Computed values

crystal; space group; functional; result
NbS2Cl2; C2/m; DFT-HSE06; computed minimum vertical gap between the valence and conduction bands 2.43 eV
sudburyite (PdSb); P6_3/mmc; DFT-r2SCAN; magnetic moment per atom 0.00 Bohr magnetons per atom